Simulation summary

With HSE06, we obtain for In$_3$Cu$_2$ (P$\bar{3}$m1) a formation energy of 0.0 eV per atom.
With r2SCAN, we obtain for Ga$_2$Ni$_9$Fe (P4/mmm) a formation energy of -0.2 eV per atom.
With PBEsol, we obtain for In$_4$SrBaO$_8$ (Pm) a formation energy of -2.0 eV per atom.
With r2SCAN, we obtain for CdInON (Pca21) a formation energy of -0.6 eV per atom.
With r2SCAN, we obtain for WSnTiO$_7$ (P$\bar{1}$) a formation energy of -2.5 eV per atom.
With r2SCAN+rVV10, we obtain for Sc$_4$Se$_5$ (P$\bar{1}$) a formation energy of -2.0 eV per atom.
With r2SCAN, we obtain for PdCoTi$_6$ (Pm$\bar{3}$) a formation energy of -0.2 eV per atom.
With MACE-MPA-0 (machine-learned potential), we obtain for CrNbC2 (Pmm2) a formation energy of 0.0 eV per atom.
With r2SCAN+U+rVV10, we obtain for CoC8O4F4·4H2O (P-1) a formation energy of -1.0 eV per atom.
Calculations on Lu$_4$SrBa$_5$O$_{10}$Te$_2$ (I4mm) with MACE-MPA-0 (machine-learned potential) yield a formation energy of -3.0 eV per atom.
With r2SCAN, we obtain for ReTeS (F$\bar{4}$3m) a formation energy of -0.4 eV per atom.
Calculations on NaGeSi$_2$As$_3$ (C2/m) with r2SCAN+rVV10 yield a formation energy of -0.2 eV per atom.
Calculations on Nb$_5$Si$_2$Sb (I4/mcm) with r2SCAN yield a formation energy of -0.6 eV per atom.
With r2SCAN+rVV10, we obtain for Hg$_2$Rb$_3$Br$_5$Cl$_2$ (I4/mmm) a formation energy of -1.3 eV per atom.
Calculations on Nb$_3$IrGa$_2$O$_{12}$ (P2$_1$/c) with r2SCAN yield a formation energy of -2.3 eV per atom.
With r2SCAN+U, we obtain for Hg2WO4 (C2/c) a formation energy of -1.4 eV per atom. Experimentally, Hg2WO4 (phase not stated) has a formation enthalpy of -958 kJ/mol (298 K).